First-principles data

When rhombohedral Y<sub>2</sub>Rh<sub>3</sub>Al in R-3m, #166 is calculated with r²SCAN, the cell volume (hexagonal axes, 18 atoms) is 319.8 Å³. We ran r²SCAN on LaHfRh2 in P4/mmm and found that its cell volume is 79.24 Å³ and its number of formula units Z is 1. When Bi2Se3 in P63mc is calculated with r2SCAN+rVV10, the cell volume is 293.1 Å³, the number of formula units Z is 2 and the volume per atom is 29.31 Å³. We ran PBEsol on rhombohedral MnCo<sub>4</sub>Te<sub>6</sub> in R-3, #148 (remark: not the ground state) and found that its cell volume (hexagonal axes, 33 atoms) is 612.7 Å³. We ran rev-vdW-DF2 on Mo3O5Se4 in Amm2 and found that its cell volume (24 atoms) is 506.6 Å³. When orthorhombic Cu<sub>2</sub>AuAg in Pmm2, #25 is calculated with PET-MAD-S 1.6 (machine-learned potential), the cell volume (4 atoms) is 58.88 Å³. When La2PdCuO6 in R-3 is calculated with SevenNet-l3i5 (machine-learned potential), the cell volume (hexagonal axes) is 378.3 Å³, the number of formula units Z is 3 and the volume per atom is 12.61 Å³. We ran PET-MAD-S 1.6 (machine-learned potential) on CdZnTe2 in R3m and found that its cell volume (hexagonal axes) is 381.0 Å³ and its number of formula units Z is 3. We ran r²SCAN on Cu2ZnIn2Se4S in Cm and found that its cell volume (20 atoms) is 470.3 Å³. When monoclinic Ag<sub>2</sub>SiS<sub>3</sub> in P2<sub>1</sub>/c, #14 is calculated with HSE06, the cell volume is 531.4 Å³ and the number of atoms in the cell is 24. When monoclinic VTi<sub>5</sub>C<sub>6</sub> in C2/m, #12 is calculated with PBEsol, the cell volume (Z = 2) is 232.4 Å³. When BaSi in Cmcm is calculated with PBEsol, the cell volume is 240.3 Å³ and the number of formula units Z is 4. When monoclinic Nb<sub>3</sub>VO<sub>8</sub> in Cm, #8 is calculated with HSE06, the cell volume is 321.4 Å³, the number of atoms in the cell is 24 and the volume per atom is 13.39 Å³. When monoclinic GaAl<sub>3</sub>As<sub>4</sub> in Pm, #6 is calculated with PET-OMAD-S (machine-learned potential), the cell volume is 183.0 Å³ and the number of formula units Z is 1. We ran MACE-MPA-0+D3(BJ) (machine-learned potential) on CdZnGeO4 in Pmma and found that its cell volume (14 atoms) is 167.8 Å³. We ran SOGGA on monoclinic Na<sub>5</sub>AuCl<sub>4</sub> in C2/m, #12 and found that its cell volume is 453.4 Å³, its number of formula units Z is 2 and its volume per atom is 22.67 Å³.